Q: What does PBEsol give for Ba$_{2}$HfO$_{4}$ (I4/mmm)?
A: The cell volume (14 atoms) is 229.3 Å³.

Q: What does r2SCAN give for YCoIr$_{4}$ (Cmmm)?
A: The cell volume is 196.3 Å³ and the number of formula units Z is 2.

Q: What does r2SCAN give for LaV3SiBi (R-3m)?
A: The cell volume (hexagonal axes, 36 atoms) is 760.3 Å³ and the volume per atom is 21.12 Å³.

Task: estimate the PBEsol result for Y$_{2}$Ir$_{6}$B (Fm$\bar{3}$m).
Answer: cell volume (Z = 4) 541.8 Å³ and volume per atom 15.05 Å³

Q: What does r2SCAN give for Mg$_{6}$Ir$_{2}$Ag (P$\bar{3}$m1)?
A: The cell volume is 152.7 Å³, the number of formula units Z is 1 and the volume per atom is 16.97 Å³.

Q: What does r2SCAN give for ScVRu$_{2}$ (P4/mmm)?
A: The cell volume (4 atoms) is 59.04 Å³.

Task: estimate the r²SCANh result for CuZn$_{6}$Be$_{6}$SnS$_{14}$ (P1).
Answer: cell volume 987.8 Å³, number of atoms in the cell 56 and volume per atom 17.64 Å³

Q: What does SevenNet-l3i5 (machine-learned potential) give for GeHfN2 (R-3m)?
A: The cell volume (hexagonal axes, Z = 3) is 157.6 Å³.

Q: What does r²SCAN+rVV10 give for SrNiSn$_{2}$Si (I4mm)?
A: The cell volume (10 atoms) is 216.5 Å³.

Q: What does HSE06 give for Ta$_{5}$Al (Cmmm)?
A: The cell volume (Z = 2) is 212.4 Å³ and the volume per atom is 17.70 Å³.

Task: estimate the WC result for HfGa$_{2}$Al (I4/mmm).
Answer: cell volume (8 atoms) 134.0 Å³ and volume per atom 16.76 Å³

Q: What does LDA give for Zn$_{4}$Bi$_{2}$S (P4/mmm)?
A: The cell volume is 162.4 Å³ and the number of atoms in the cell is 7.

Task: estimate the PET-OMAD-S (machine-learned potential) result for ordered CdSe$_{0.8}$Te$_{0.2}$ (Imm2).
Answer: cell volume 585.3 Å³ and number of atoms in the cell 20

Task: estimate the MACE-MPA-0 (machine-learned potential) result for Ag$_{3}$SbTe$_{4}$ (I$\bar{4}$2m).
Answer: cell volume (16 atoms) 546.8 Å³

Task: estimate the r2SCAN result for NbRuSi$_{2}$ (P4/nmm).
Answer: cell volume 119.4 Å³ and number of atoms in the cell 8

Q: What does r2SCAN give for LiLaMnGe$_{2}$ (I$\bar{4}$m2)?
A: The cell volume (10 atoms) is 198.4 Å³.

Task: estimate the optB88-vdW result for MnFeNi (P3m1).
Answer: cell volume (3 atoms) 31.62 Å³

Task: estimate the rigid-ion Morse (force field) result for Mg$_{2}$SiO$_{4}$ (P$\bar{3}$m1).
Answer: cell volume (14 atoms) 150.8 Å³ and volume per atom 10.77 Å³

Q: What does PBE give for CoPtNi2 (P4mm)?
A: The cell volume is 49.00 Å³ and the number of atoms in the cell is 4.

Task: estimate the PBE result for Cu2NI (I-4m2).
Answer: cell volume 167.0 Å³, number of formula units Z 2 and volume per atom 20.87 Å³

Q: What does r²SCAN+D3(BJ) give for Sb4Se3Te3 (C2/m)?
A: The cell volume is 598.4 Å³ and the number of formula units Z is 2.

Q: What does r²SCAN+rVV10 give for ZrIBr (P$\bar{3}$m1)?
A: The cell volume (12 atoms) is 334.0 Å³ and the volume per atom is 27.83 Å³.

Q: What does r2SCAN give for Be2B2O5 (P21)?
A: The cell volume (Z = 2) is 128.2 Å³.

Task: estimate the r²SCAN+U result for Pb$_{3}$V$_{2}$O$_{8}$ (R$\bar{3}$m).
Answer: cell volume (hexagonal axes, 39 atoms) 566.7 Å³